First-principles data

Q: What does DFT-r2SCAN give for MgZr6Zn (Pm-3)?
A: The density of states at the Fermi level is 1.07 per eV per atom.

Task: estimate the DFT-r2SCAN result for Fe6Si5 (C2/m, no. 12).
Answer: Fe–Fe nearest-neighbor distance 2.28 Å and shortest Fe–Si distance 2.31 Å